NiCs2Sb2 (Cmcm) / r²SCAN+rVV10 / absolute value of eQV_zz/h at the antimony nucleus: 361 MHz / frequency of the uppermost Sb NQR line: 108 MHz
C14H9N3O3 (P2_1) / r²SCAN+rVV10 / minimum C–H interatomic distance: 1.08 Å / minimum O–N interatomic distance: 1.22 Å / minimum C–N interatomic distance: 1.30 Å / minimum C–O interatomic distance: 1.36 Å / C–C nearest-neighbor distance: 1.38 Å
SrPdSnGe2 (I4mm), 119Sn Mössbauer spectrum / DFT (r2SCAN) / δIS (Sn, rel. to CaSnO3 or SnO2): 2.04 mm/s / tin quadrupole splitting Δ: 0.64 mm/s / zz component of the Sn electric-field-gradient tensor in its principal axis system: -7.74 ×10²¹ V/m² / electric field gradient asymmetry η at the tin nucleus: 0.00
Mn5MgO8 (I-4m2) / r²SCAN+U / net magnetic moment μ: 0.36 μ_B/atom
Ag4Mg (I4/m) / DFT (r2SCAN) / bulk modulus B0: 92 GPa
C16H4Cl4Bi4 (P-1) / rVV10 / atomic volume: 16.9 A^3/atom
Fe2La5 (C2/c) / DFT (r2SCAN) / zz component of the Fe electric-field-gradient tensor in its principal axis system: 3.78 ×10²¹ V/m² / electric field gradient asymmetry η at the iron nucleus: 0.29
Li2GeSe3 (Imm2), (001) in-plane biaxial strain of -1% / DFT (r2SCAN) / min. optical phonon freq. at Γ (imag. as negative): 48.76 1/cm
CuPd6Ti (P4/mmm) / DFT (r2SCAN) / Ti 3d projected DOS at the Fermi level (states/eV per Ti atom): 0.63 / Pd 4d projected DOS at the Fermi level (states/eV per Pd atom): 0.73 / Cu 3d projected DOS at the Fermi level (states/eV per Cu atom): 0.27
CdZnMg2Se4 (Cm) / DFT (LDA) / atomic volume: 25.2 A^3/atom
Mo3W5Ta (P-1) / DFT (r2SCAN) / Ta 5d projected DOS at the Fermi level (states/eV per Ta atom): 0.30 / W 5d projected DOS at the Fermi level (states/eV per W atom): 0.31 / Mo 4d projected DOS at the Fermi level (states/eV per Mo atom): 0.32
Tl2MoNaF6 (Fm-3m), (111) in-plane biaxial strain of -1% / DFT (PBEsol) (remark: without LO-TO splitting) / top zone-centre optical mode: 529 1/cm
Cd4HgSe2Te3 (R3m) / SevenNet-0 (machine-learned potential) / formation energy per atom: -0.46 eV atom⁻¹
GaZnMg3 (C2/m) / DFT (r2SCAN) / ħω_p (intraband, unscreened): 6.57 eV / minimum unscreened plasma energy over polarizations: 5.41 eV / lowest plasmon energy: 12.10 eV / plasmonic figure of merit −ε′/ε″ at 633 nm: 0.45 / solar absorptance of an opaque sample: 23 % / visible transmittance T_vis at a film thickness of 10 nm: 12 %
C15H13FN2S (P-1) / hybrid DFT (HSE06) / calculated band gap Eg: 3.60 eV
CuLi4 (I4/mmm) / hybrid DFT (HSE06) / min. optical phonon freq. at Γ (imag. as negative): 77.79 1/cm
chalcopyrite ZnGeAs2 / r²SCAN+SOC (remark: The undoped crystal's own electrons and holes change the coefficient by 10 μV/K or more up to 10¹⁹ per cm³ at 900 K, and the second set's often at heavier doping and lower temperature too. Those values hang on the gap, and on giving electrons and holes the same relaxation time. r2SCAN usually makes a gap too narrow. HSE06 gives these bands a gap of 0.96 eV) / undoped thermopower S at 300 K with relaxation time inversely proportional to the DOS: -889 μV K⁻¹ / undoped thermopower S at 600 K with relaxation time inversely proportional to the DOS: -436 μV K⁻¹ / undoped thermopower S at 900 K with relaxation time inversely proportional to the DOS: -294 μV K⁻¹
PaWO4 (I-4m2) / r²SCAN+U / distance to the convex hull: 219 meV atom⁻¹ / ρ: 8.61 g/cm^3
MoY6O12 (R-3), C_O, on the 18f position with (x, y, z) = (0.03, 0.22, 0.4) / hybrid DFT (HSE06) / photoluminescence linewidth at 300 K for recombination of a valence-band hole with the defect in charge state +3: 0.66 eV
ordered Mg0.5Hg0.5Te (P3m1) / PET-MAD-S 1.6 (machine-learned potential) / shear modulus (VRH average): 13.77 GPa / Young's modulus (Voigt–Reuss–Hill average): 36.79 GPa / elastic modulus C11: 57.42 GPa / elastic modulus C12: 30.83 GPa / elastic modulus C13: 23.37 GPa / elastic modulus C33: 65.28 GPa
half-Heusler IrTiAs / DFT (r2SCAN) / electron density-of-states effective mass: 0.52 m_0 / 300 K effective density of conduction-band states NC: 9.3e+18 cm^-3 / energy separation between the two lowest conduction bands: 0.71 eV / hole eff. mass: 0.76 m_0 / valence-band density-of-states effective mass: 2.7 m_0 / effective density of states for holes at T = 300 K: 1.1e+20 cm^-3
Ta3AsTe3 (P6_3/m) / DFT (r2SCAN) / absolute value of eQV_zz/h at the arsenic nucleus: 4.20 MHz / frequency of the uppermost As NQR line: 2.10 MHz / zz component of the Te electric-field-gradient tensor in its principal axis system: -11.4 ×10²¹ V/m² / electric field gradient asymmetry η at the tellurium nucleus: 0.39
GaPd (Pm-3m) / GW (G₀W₀@PBEsol) / N(E) within ~0.2 eV of EF: 0.360 states/eV per atom / avg. Fermi velocity vF: 8.754 10⁵ m/s
ceria (CeO2) (Fm-3m), O_i / r²SCAN with HSE06 band edges (remark: further charges may be stable) / photoluminescence linewidth at 300 K for recombination of a valence-band hole with the defect in charge state -2: 0.44 eV